First-principles data

(100) Tb₂PdAl₄Ge₂ surface (I4/mmm, No. 139) by DFT-r2SCAN -> surface formation energy 1.14 J/m²
Ag$_3$GeRbS$_4$ (P2$_1$/m) by r2SCAN+rVV10 -> V$_{zz}$(Rb) 1.96 ×10²¹ V/m², Rb quadrupolar asymmetry parameter η$_Q$ 0.01, abs(C$_Q$) for Rb 6.33 MHz, highest-frequency Rb NQR line 3.16 MHz, V$_{zz}$(Ge) -4.14 ×10²¹ V/m², Ge quadrupolar asymmetry parameter η$_Q$ 0.92
Ac$_2$IrMnO$_8$ (P-1) by r2SCAN+U shifted to the HSE06 gap -> computed excess of the optical onset over the energy gap 0.03 eV, photon energy at which the direct absorption coefficient reaches 10 μm⁻¹ 1.94 eV, photovoltaic efficiency limit of a 0.5 μm film from direct optical transitions 32.2 %
BaF$_6$W (P312) by DFT-PBEsol -> isotropic shear modulus μ (Hill approximation) 6.84 GPa, Hill-averaged Young's modulus 18.69 GPa, elastic stiffness c11 24.54 GPa, elastic stiffness c12 18.16 GPa, elastic stiffness c13 23.65 GPa, elastic stiffness c33 47.57 GPa
Y4O4Se3 (Amm2) by DFT-r2SCAN -> hull distance 1 meV atom⁻¹, cohesive energy 6.33 eV atom⁻¹, theoretical density 5.50 g/cm3
GeSc$_2$Te$_4$ (I-4m2), (100)-oriented surface, 14.6-Å-thick slab by HSEsol -> conduction band minimum below the vacuum level 4.01 eV
Mg$_3$STe$_2$ (Imm2) by GW (G0W0 from r2SCAN) -> computed energy band gap 3.61 eV
O$_4$PtSn (P2/c) by DFT-HSE06 -> BTE-calculated a-axis lattice thermal conductivity κ$_L$ at T = 300 K at the HSE06 level 32.63 W m-1 K-1, lattice thermal conductivity κ$_b$ at 300 K from HSE06 BTE calculations 37.06 W m-1 K-1, lattice thermal conductivity along the c axis at 300 K (BTE, HSE06) 50.27 W m-1 K-1, phonon mean-free-path at a normalised accumulated thermal conductivity of 0.5 at 300 K (Peierls–Boltzmann equation, HSE06) 150.5 nm, isotropic average of κ$_l$ at 300 K in the absence of isotopic disorder (HSE06 Boltzmann transport calculation) 40.97 W m-1 K-1, 4ph share of the total scattering rate of heat-carrying phonons at 300 K (HSE06 phonon BTE) 2.1 %